Simulation summary

1. Cs3La3Si2Cl4 (Cc): DFT (PBE) unit cell volume (Z = 4) 1882 Å³, volume per atom 39.21 Å³